Formula	Space group	Method	Reflectance (450 nm) [%]	Reflectance (550 nm) [%]	Reflectance (633 nm) [%]	Reflectance (650 nm) [%]
trigonal Sr2IrIn6	No. 164	r2SCAN meta-GGA	54	60	66	67
orthorhombic Ag2ZnGa2	No. 36	r2SCAN meta-GGA	73	71	73	74
orthorhombic Sr3Pt4Sb4	No. 71	r²SCAN+rVV10	34	40	41	42
orthorhombic Sc2Co3Si4	No. 64	r2SCAN meta-GGA	44	46	49	50